Calculated properties

We ran r²SCAN with hybrid band edges on amorphous Nb2O5 on GaAs (remark: a learned potential made the glass; this method failed its lab check) and found that its conduction band discontinuity (Nb2O5 relative to GaAs) is 0.616 eV and its valence band discontinuity (hole barrier) is 3.42 eV.
When NbB on SiGe(110) is calculated with r²SCAN with HSE06 band edges (remark: this method failed its lab check), the n-SBH is 0.58 eV and the p-SBH is 0.45 eV.
When a-AlPO4/4H-SiC is calculated with r²SCAN with hybrid band edges (remark: a learned potential made the glass; this method failed a lab check: barrier for electrons), the conduction band discontinuity (AlPO4 relative to 4H-SiC) is 3.42 eV.
We ran r²SCAN with HSE06 band edges on the NbB2/β-Ga2O3(001) metal-semiconductor junction (remark: this method failed its lab check) and found that its n-SBH is 0.33 eV and its p-SBH is 3.85 eV.
We ran r²SCAN+rVV10 with HSE06 band edges on a film of rock-salt NdTe(100) on 4H SiC(0001)A (remark: this method failed a lab check: a barrier's change between two metals on one substrate; 4f levels left out) and found that its n-SBH is 1.50 eV and its p-SBH is 1.65 eV.
We ran r²SCAN with HSE06 band edges on the α-FeSi2/Si(111) metal-semiconductor junction, with segregated In (remark: this method failed its lab check) and found that its n-SBH is 0.67 eV and its p-SBH is 0.45 eV.
We ran r²SCAN+rVV10 with HSE06 band edges on 1L ZrS2/RuAl(110) (remark: the sheet didn't stay whole; this method failed a lab check: a barrier's change between two contacts, against spectra) and found that its n-SBH is 0.595 eV and its p-SBH is 1.391 eV.
When the Pd/CdZnTe2(110) metal-semiconductor junction is calculated with r²SCAN with HSE06 band edges (remark: this method failed a lab check: a barrier's change between two contacts on one III–V crystal; this method failed a lab check: a barrier's change between two nitrides or other such compounds on Si or Ge), the n-SBH is 0.642 eV and the p-SBH is 0.835 eV.
When P-3m1 TiSe2(0001) on Pmn21 AgCd2GaS4(110) is calculated with r²SCAN+rVV10 with HSE06 band edges (remark: this method failed a lab check: a barrier's change between two metals on one substrate), the n-SBH is 1.32 eV and the p-SBH is 0.91 eV.
When MgO(110) with a Nb(110) overlayer is calculated with r²SCAN+rVV10 with HSE06 band edges, the n-SBH is 2.46 eV.
When a-Y0.8Ti0.2O1.6/InAlAs2 is calculated with r²SCAN with hybrid band edges (remark: a learned potential made the glass; this method failed its lab check), the conduction band discontinuity (Y0.8Ti0.2O1.6 relative to InAlAs2) is 1.624 eV and the valence band discontinuity (hole barrier) is 2.523 eV.
When a film of fcc Ag(110) on α-Li3N(10-10) is calculated with r²SCAN+rVV10 with HSE06 band edges (remark: this method failed a lab check: a barrier's change between two metals on one substrate), the n-SBH is 1.37 eV and the p-SBH is 0.639 eV.
We ran r²SCAN with hybrid band edges on a-Sm0.7B0.3O1.5/GaN (remark: a learned potential made the glass; this method failed a lab check: barrier for electrons; 4f levels left out) and found that its conduction band discontinuity (Sm0.7B0.3O1.5 relative to GaN) is 1.874 eV.
We ran r²SCAN+rVV10 with HSE06 band edges on a film of L10 NbIr(101) on rhombohedral CaMgC2O6(10-11) (remark: this method failed a lab check: a barrier's change between two metals on one substrate) and found that its n-SBH is 2.60 eV and its p-SBH is 4.60 eV.
When 1L α-In2Se3 (tetrahedral In down)/Re(0001) is calculated with r²SCAN+rVV10 with HSE06 band edges (remark: the sheet didn't stay whole; this method failed a lab check: a barrier's change between two contacts, against spectra), the n-SBH is -0.0140 eV and the p-SBH is 1.55 eV.
We ran r²SCAN with hybrid band edges on a-SiO0.8N0.8/InAs (remark: a learned potential made the glass; this method failed its lab check) and found that its conduction band discontinuity (SiO0.8N0.8 relative to InAs) is 4.072 eV and its valence band discontinuity (hole barrier) is 2.12 eV.
We ran r²SCAN with HSE06 band edges on the NiGe/ZnO(10-10) metal-semiconductor junction (remark: this method failed its lab check) and found that its n-SBH is -0.01 eV and its p-SBH is 2.51 eV.
We ran r²SCAN with hybrid band edges on a-Ta2Zr2O9/GaN (remark: a learned potential made the glass; this method failed a lab check: barrier for electrons) and found that its conduction band discontinuity (Ta2Zr2O9 relative to GaN) is 1.38 eV.
When a film of L12 Ni3Si(100) on scheelite-type SrZnF4(001) is calculated with r²SCAN+rVV10 with HSE06 band edges (remark: this method failed a lab check: a barrier's change between two metals on one substrate), the n-SBH is 1.48 eV and the p-SBH is 6.18 eV.
We ran r²SCAN with HSE06 band edges on ScNiSi on Ga2AsSb(001) (remark: this method failed its lab check) and found that its n-SBH is -0.01 eV and its p-SBH is 0.43 eV.
We ran r²SCAN+rVV10 with HSE06 band edges on a film of tetragonal TiAl(101) on trigonal SrMg2As2(0001) (remark: this method failed a lab check: a barrier's change between two metals on one substrate) and found that its n-SBH is 0.445 eV and its p-SBH is 1.41 eV.
We ran r²SCAN with HSE06 band edges on the TaGe2/AlP(001) metal-semiconductor junction (remark: this method failed a lab check: a barrier's change between two contacts on one III–V crystal; this method failed a lab check: a barrier's change between two nitrides or other such compounds on Si or Ge) and found that its n-SBH is 0.58 eV and its p-SBH is 1.68 eV.
When a film of tetragonal Co2B(101) on hexagonal BN(0001) is calculated with r²SCAN+rVV10 with HSE06 band edges (remark: this method failed a lab check: a barrier's change between two metals on one substrate), the n-SBH is 2.36 eV and the p-SBH is 3.16 eV.
We ran r²SCAN with HSE06 band edges on Nb on H-terminated diamond(001) (remark: this method failed its lab check) and found that its n-SBH is 4.29 eV and its p-SBH is 1.01 eV.